At the r²SCAN+rVV10 with HSE06 band edges level, a Mg2Sn (111) [Fm-3m]/CsCl (110) [Pm-3m] heterostructure shows a barrier height for holes going from the film to the substrate of 5.09 eV and a barrier height for electrons going from the substrate to the film of -1.45 eV. According to r²SCAN+rVV10 with HSE06 band edges, an InSe (0001) [P-6m2]/GeS (001) [Pnma] heterostructure has a barrier height for holes going from the film to the substrate of -0.606 eV and a barrier height for electrons going from the substrate to the film of -1.19 eV. According to r²SCAN+rVV10 with HSE06 band edges, a Sr3P4 (100) [Fdd2]/ThOTe (001) [P4/nmm] heterostructure has a barrier height for holes going from the film to the substrate of -0.29 eV and a barrier height for electrons going from the substrate to the film of 0.67 eV. According to r²SCAN+rVV10 with HSE06 band edges, a BaS (100) [Fm-3m]/Ba5Sb4 (100) [Cmce] heterostructure, coincidence cell 2 has a barrier height for holes going from the film to the substrate of -1.91 eV and a barrier height for electrons going from the substrate to the film of 0.438 eV.